When B$_{3}$N$_{2}$P (I-4m2) is calculated with PET-OMAD-S (machine-learned potential), the entropy at 298.15 K is 36.318 J/(mol K).
When GaCaSiH (P3m1) is calculated with PET-OMAD-S (machine-learned potential), the entropy at 298.15 K is 96.04 J/(mol K).
We ran PET-OMAD-S (machine-learned potential) on ordered CdS$_{0.5}$Se$_{0.5}$ (P3m1) and found that its entropy at 298.15 K is 80.16 J/(mol K).
We ran GGA-PBEsol on AlB2-type ScB$_{2}$ (P6/mmm) (at p = 15 GPa) and found that its entropy at 298.15 K is 29.688 J/(mol K).